crystal  space group  functional  result
orthorhombic TlBa₂YS₅  Cmc2₁  r2SCAN+rVV10  energy above hull 0.0 meV/atom; cohesive energy 4.85 eV/atom; density 5.05 g/cm³; formation energy with spin-orbit coupling -1.894 eV/atom
Rb2MoS3  P-1  r2SCAN+rVV10  energy above hull 26 meV/atom; cohesive energy 3.95 eV/atom; density 3.30 g/cm³